Calculated properties

Ga2ZnCa4 (space group R-3m, No. 166) by r²SCAN -> electric field gradient Vzz at Zn 0.16 ×10²¹ V/m², quadrupole asymmetry parameter for zinc 0.00, magnitude of the Zn quadrupole coupling constant 0.486 MHz, Zn NQR frequency ν_NQR (highest line) 0.146 MHz, electric field gradient Vzz at Ga -0.91 ×10²¹ V/m², quadrupole asymmetry parameter for gallium 0.00
AlGa3Pd2Sc2 (space group Cm, No. 8) by r²SCAN -> electric field gradient Vzz at Al 1.38 ×10²¹ V/m², quadrupole asymmetry parameter for aluminum 0.32, magnitude of the Al quadrupole coupling constant 4.89 MHz, Al NQR frequency ν_NQR (highest line) 1.44 MHz
ZnTlLiBr4 (space group P2_1/m, No. 11) by r2SCAN+rVV10 -> electric field gradient Vzz at Zn -2.62 ×10²¹ V/m², quadrupole asymmetry parameter for zinc 0.64, magnitude of the Zn quadrupole coupling constant 7.74 MHz, Zn NQR frequency ν_NQR (highest line) 2.17 MHz
VRuCl6 (space group P31m, No. 157) by r2SCAN+U+rVV10 -> electric field gradient Vzz at Ru 14.5 ×10²¹ V/m², quadrupole asymmetry parameter for ruthenium 0.57, magnitude of the Ru quadrupole coupling constant 162 MHz, Ru NQR frequency ν_NQR (highest line) 46.0 MHz, electric field gradient Vzz at V 4.28 ×10²¹ V/m², quadrupole asymmetry parameter for vanadium 0.08